Calculated properties

formula  symmetry  case  method  energy of cleavage [J/m2]
S2 Se2 Sn1 Ta1  P2/m  2D form, 1 monolayer  PBE+D3(BJ)  0.41
WS2 (tungsten disulfide)  P63/mmc  2D form, number of layers: 5  r²SCAN+rVV10  0.39